DFT results

## Li3Si (Cmmm)
PBE results
volume of the conventional unit cell (32 atoms): 505.3 Å³

## Ti$_2$Ta$_2$Ru$_3$Cu (R3m, #160)
PBEsol results
cell volume V (hexagonal axes, 24 atoms): 354.3 Å³

## 1T-TiS$_2$
r2SCAN+D4 results
cell volume: 58.44 Å³
number of atoms in the cell: 3

## Sr2Rh2GeSi (P4mm)
PBEsol results
unit cell volume: 141.3 Å³
number of formula units Z: 1
volume per atom: 23.55 Å³

## CdVO$_3$ (Pnma, #62)
r2SCAN+U results
unit cell volume: 268.8 Å³
number of atoms in the cell: 20
volume per atom: 13.44 Å³

## Ir2PdPtO8 (No. 71)
r²SCAN results
cell volume (24 atoms): 258.2 Å³
volume per atom: 10.76 Å³

## Ba$_3$CaO$_4$ (Pm$\bar{3}$m, #221)
SevenNet-0 (machine-learned potential) results
volume of the conventional unit cell: 163.3 Å³
number of formula units Z: 1

## pyrite-type MnSe2 (Pa-3)
r²SCAN results
unit cell volume (Z = 4): 262.9 Å³

## Ca$_5$V$_3$O$_{12}$(O$_2$) (P6$_3$/m, #176)
r²SCAN results
volume of the unit cell: 582.6 Å³
number of atoms in the cell: 44

## SO3 (P-421c)
r2SCAN+D3(BJ) results
unit-cell volume: 414.4 Å³
number of formula units Z: 8

## ScSiS$_3$ (P$\bar{3}$1m, #162)
LDA results
cell volume V (Z = 2): 200.5 Å³

## In$_4$Sb$_3$Bi (P$\bar{4}$3m, #215)
PBEsol results
volume of the unit cell (Z = 1): 283.6 Å³
volume per atom: 35.45 Å³

## ScIn$_2$Ga$_4$AlAs$_8$ (Pm, #6)
PET-OMat-S (machine-learned potential) results
unit cell volume (Z = 1): 414.2 Å³

## HfRuNiAl (F$\bar{4}$3m, #216)
r²SCAN results
unit cell volume: 232.9 Å³
number of formula units Z: 4
volume per atom: 14.56 Å³

## VMo2CrN4 (P-6m2)
r2SCAN+rVV10 results
volume of the conventional unit cell (8 atoms): 72.26 Å³

## Cs$_2$HfClBr$_5$ (I4mm, #107)
r²SCAN results
unit cell volume: 645.9 Å³
number of formula units Z: 2
volume per atom: 35.88 Å³